Crystal; Symmetry; Method; CP (r²SCAN, T = 300 K) [J/(mol K)]
TiNb2C2; C2/c, No. 15; r2SCAN, quasi-harmonic to first order, at constant pressure, with the electrons' part, if any; 96.5
YCoC; P42/mmc, No. 131; r2SCAN, quasi-harmonic to first order, at constant pressure, with the electrons' part, if any; 61.5
Ba3Al10TiO20; C2/m; r2SCAN, quasi-harmonic to first order, at constant pressure, with the electrons' part, if any; 592
perovskite SmScO3; -; r2SCAN, quasi-harmonic to first order, at constant pressure, with the electrons' part, if any; 101.0